LuNiPb (space group #189)
functional: r²SCAN
unit-cell volume (9 atoms): 177.9 Å³

Ti (space group #191)
functional: GFN1-xTB (tight binding)
cell volume: 54.65 Å³
number of atoms in the cell: 3

Cs2TeS2 (space group Cmc21)
functional: r²SCAN
unit cell volume (20 atoms): 746.0 Å³

Nb₃Mo₃RuCu (space group #25)
functional: GGA-PBEsol
unit cell volume: 124.1 Å³
number of formula units Z: 1

RaFe2Se4 (space group I4/m)
functional: r²SCAN+rVV10
cell volume: 362.9 Å³
number of formula units Z: 2

TaMo₂N₃ (space group #38)
functional: HSE12s
conventional cell volume (Z = 2): 120.6 Å³
volume per atom: 10.05 Å³

MnCoAl₄O₈ (space group #216)
functional: r²SCAN+rVV10
remark: not the ground state
unit cell volume (Z = 4): 537.1 Å³
volume per atom: 9.591 Å³

Hg₂Sb₄O₅Br₄ (space group #5)
functional: r²SCAN
cell volume (60 atoms): 1562 Å³

KScSe₂ (space group #166)
functional: HSE
volume of the unit cell (hexagonal axes, Z = 3): 314.0 Å³

TaNbRu (space group #42)
functional: OFR2
volume of the unit cell (12 atoms): 195.4 Å³

ZrTi₃Si₄ (space group #36)
functional: MACE-MPA-0 (machine-learned potential)
unit-cell volume: 498.8 Å³
number of atoms in the cell: 32

AgCo₂BiO₄ (space group #129)
functional: PBE+U
unit cell volume (Z = 2): 252.2 Å³
volume per atom: 15.76 Å³

Y₂Ti₃MnAl₄C₂ (space group #69)
functional: r²SCAN
remark: not the ground state
unit cell volume: 808.0 Å³
number of atoms in the cell: 48

Ra₆AgS₅ (space group #11)
functional: r²SCAN+rVV10
volume of the unit cell: 889.0 Å³
number of atoms in the cell: 24
volume per atom: 37.04 Å³

NaCrTe₂ (space group #164)
functional: LDA
volume of the unit cell (4 atoms): 96.85 Å³
volume per atom: 24.21 Å³

Cs2NaYH6 (space group Fm-3m)
functional: GGA-PBE
unit-cell volume (40 atoms): 807.2 Å³

Cd₄PbSTe₄ (space group #160)
functional: GGA-PBEsol
cell volume (hexagonal axes, Z = 3): 1021 Å³
volume per atom: 34.05 Å³

MoRu (space group P-6m2)
functional: GGA-PBEsol
unit cell volume (Z = 1): 28.56 Å³

Sn₃Ge₂SiN₈ (space group #160)
functional: r²SCAN
unit cell volume (hexagonal axes, 42 atoms): 470.4 Å³

YZnGa₆ (space group #65)
functional: r²SCAN
unit cell volume (16 atoms): 297.3 Å³

Al₆TeO₁₂ (space group #12)
functional: HSE
cell volume (114 atoms): 1124 Å³

6R-CaGe₂ (space group #166)
functional: r²SCAN+rVV10
conventional cell volume (hexagonal axes): 416.0 Å³
number of atoms in the cell: 18

HfZrNbN₃ (space group #156)
functional: GGA-PBEsol
conventional cell volume (Z = 1): 67.33 Å³
volume per atom: 11.22 Å³

C40 NbSi₂
functional: GGA-PBEsol
unit cell volume: 129.5 Å³
number of atoms in the cell: 9

CsRbLiCdF₆ (space group #216)
functional: LDA
cell volume V: 575.6 Å³
number of formula units Z: 4
volume per atom: 14.39 Å³

Co₃Ga₂Al₂ (space group #166)
functional: PET-OMat-S (machine-learned potential)
unit cell volume (hexagonal axes): 274.8 Å³
number of atoms in the cell: 21

Mg₂TiGeO₆ (space group #146)
functional: GGA-PBE
conventional cell volume (hexagonal axes): 308.1 Å³
number of atoms in the cell: 30

spinel ZnCr₂S₄
functional: r²SCAN0
unit cell volume: 1001 Å³
number of formula units Z: 8

Bi₂InS₄I (space group #12)
functional: GGA-PBEsol
unit cell volume: 423.8 Å³
number of atoms in the cell: 16

LaTiSn (space group #129)
functional: r²SCAN
unit cell volume: 163.6 Å³
number of atoms in the cell: 6

WMoIr₃Al₇ (space group #149)
functional: MACE-MPA-0 (machine-learned potential)
unit cell volume: 176.1 Å³
number of formula units Z: 1

MnCoNi6 (space group Pmm2)
functional: MACE-MPA-0 (machine-learned potential)
unit cell volume: 89.30 Å³
number of atoms in the cell: 8
volume per atom: 11.16 Å³